DFT results

crystal	symmetry	method	result
VCr2C2	#63	r2SCAN	magnetic moment 0.0 μB/atom
Cr(110) on ZrO2(101) (tetragonal zirconia structure)	-	r²SCAN+rVV10 with HSE06 band edges	E_c − E_F at the interface 1.27 eV